Computed values

[CHGNet 0.3.0 (machine-learned potential)] hexagonal titanium dioxide in P6222: unit cell volume (Z = 3) = 182.2 Å³